DFT results

| crystal | symmetry | method | result |
|---|---|---|---|
| Cd2SeTe | P4/mmm, no. 123 | PBEsol | cell volume V 98.83 Å³; number of formula units Z 1 |
| Ga3Ru | P4_2/mnm, no. 136 | PBEsol | cell volume V (16 atoms) 277.7 Å³ |
| LaIrSi3 | I4mm | PW91 | cell volume V (Z = 2) 184.9 Å³; volume per atom 18.49 Å³ |
| CuMg3CaSe5 | Imm2, no. 44 | r2SCAN | cell volume V 418.8 Å³; number of atoms in the cell 20 |